{"compound": "monoclinic Tl₂AlCr₂Te₆", "space_group": "#12", "method": "HSE06", "calculated VBM–CBM gap [eV]": 0.00}
{"compound": "CaLaMgAl2Si3O12(OH)", "space_group": "P21/m", "method": "r2SCAN", "avg. Bader vol. (Ca) [Å^3]": 11.8, "avg. Bader vol. (La) [Å^3]": 17.6, "avg. Bader vol. (Mg) [Å^3]": 4.7, "avg. Bader vol. (Al) [Å^3]": 3.2, "avg. Bader vol. (H) [Å^3]": 1.8, "avg. Bader vol. (Si) [Å^3]": 2.8}